DFT results

DFT-r2SCAN gives Pd₅CaAs₂ [Immm, orthorhombic] a net moment per formula unit of 0.00 μB.
DFT-r2SCAN gives AlCo₃Mn₂ [Cmmm, orthorhombic] a net moment per formula unit of 8.08 μB.
HSEsol predicts that Cr₂NbWC₃ [Cm, monoclinic] (remark: another spin order may be lower) has a net moment per formula unit of 3.33 μB.
mTASK predicts that SmAg2Ge2 [I4/mmm] (remark: other calculations of this phase find no net moment) has a net moment per formula unit of 5.71 μB.
DFT-PBEsol predicts that SnGaFe₄Os₂ [Amm2, orthorhombic] (remark: another spin order may be lower) has a net moment per formula unit of 9.61 μB.
DFT-r2SCAN gives Hf36CuSi17C18 [P-6m2] a net moment per formula unit of 0.00 μB.
HSEsol predicts that ZnPm₃₁N₃₁S [Cm, monoclinic] (remark: 4f moments left out) has a net moment per formula unit of 0.00 μB.
r2SCAN+rVV10 predicts that PtCa₃₅N₁₂Te₁₈ [P1, triclinic] has a net moment per formula unit of 0.00 μB.
r2SCAN+rVV10 gives KNaSeS2 [Cmc21] a net moment per formula unit of 0.00 μB.
DFT-HSE06 gives InMgCuTe₃ [C222₁, orthorhombic] a net moment per formula unit of 0.00 μB.
r2SCAN+U gives LaCu2O3 [Cmmm] a net moment per formula unit of 0.00 μB.
DFT-r2SCAN predicts that NiRb₂Se₃ [Cmcm, orthorhombic] has a net moment per formula unit of 0.00 μB.
DFT-r2SCAN predicts that AlLa₃Te₆ [Cmc2₁, orthorhombic] has a net moment per formula unit of 0.00 μB.
DFT-r2SCAN predicts that Co₂FeHf₃N [F4̄3m, cubic] has a net moment per formula unit of 4.82 μB.
DFT-r2SCAN predicts that InY₂Li₃F₁₂ [P2/c, monoclinic] has a net moment per formula unit of 0.00 μB.
r2SCAN+rVV10 gives LaFeAl [P4/nmm] a net moment per formula unit of 0.00 μB.